r2SCAN gives monoclinic TiOF2 [No. 6] a conventional cell volume (Z = 3) of 167.2 Å³.
PBEsol predicts that cubic TiSrO3 [No. 221] has a conventional cell volume of 59.13 Å³ and a number of atoms in the cell of 5.
HISS gives tetragonal MnTa4 [No. 87] a conventional cell volume (10 atoms) of 167.0 Å³.
PBEsol predicts that VCoSi [R-3m] has a conventional cell volume (hexagonal axes) of 237.0 Å³, a number of formula units Z of 6 and a volume per atom of 13.17 Å³.
PET-MAD-S 1.6 (machine-learned potential) predicts that rhombohedral SnGaAg [No. 160] has a conventional cell volume (hexagonal axes) of 189.0 Å³ and a number of atoms in the cell of 9.
SevenNet-l3i5+D3(BJ) (machine-learned potential) gives hexagonal CdTe [No. 186] a conventional cell volume of 139.4 Å³ and a number of formula units Z of 2.
RPBE gives tetragonal TaAlO4 [No. 115] a conventional cell volume (Z = 1) of 61.48 Å³.
r2SCAN predicts that KMgAsO4 [C2] has a conventional cell volume of 246.0 Å³ and a number of atoms in the cell of 14.